Computed values

Fe5Ni6Ga (space group Immm, #71) was studied in r2SCAN, where its total magnetic moment equals 18.21 μB/formula unit.

Ra2GeO4 (space group Pnma, #62) was studied in r2SCAN, where its total spin moment equals 0.00 μB per formula unit.

Within r2SCAN, SrLa2Bi2O2 (space group I4/mmm, #139) is found to have a total spin moment of 0.00 μB per formula unit.

MnSe (manganese monoselenide) (space group Cmc21, #36) was studied in PBEsol+U, where its magnetic moment per formula unit equals 0.00 μB.

Within HSE06, BaGe(AsO4)2 (space group C2/m) is found to have a total magnetic moment of 0.00 μB/formula unit.

Li2CrVO4 (space group P2/m) was studied in r2SCAN+U (remark: the magnetic order is undecided), where its total spin moment per formula unit equals 1.00 μB.

Within r2SCAN, Na5TbMo4O16 (space group I41/a, #88) (remark: 4f moments left out) is found to have a net magnetic moment of 0.00 μB/formula unit.

Within r2SCAN, Ti2SiAsTe2 (space group P-4m2, #115) is found to have a magnetic moment of 0.00 μB per formula unit.

EuGa (space group C2/m) was studied in PBEsol (remark: other calculations of this phase find no net moment), where its total spin moment equals 6.95 μB per formula unit.

Within PBEsol+SOC, Nd2Ir3Pt (space group R-3m, #166) (remark: another spin order may be lower) is found to have a net magnetic moment of 6.25 μB/formula unit.

Within r2SCAN, Ti3C2O2 (space group R-3m, #166) is found to have a magnetic moment per formula unit of 0.00 μB.

Within r2SCAN+rVV10, Hf2PbC (space group P63/mmc) is found to have a net moment per formula unit of 0.00 μB.

Within r2SCAN, TaBeB (space group P-6m2) is found to have a total magnetic moment of 0.00 μB per formula unit.

Within PBE+U, hexagonal CsFeF3 (space group P63/mmc, #194) is found to have a M_tot per f.u. of 2.67 μB.

V5O8(PO4)3 (space group P-4, #81) was studied in HSE06, where its net moment per formula unit equals 0.00 μB.

Within r2SCAN, LiScO2 (lithium scandium oxide) (space group Pnma, #62) is found to have a net magnetic moment of 0.00 μB/formula unit.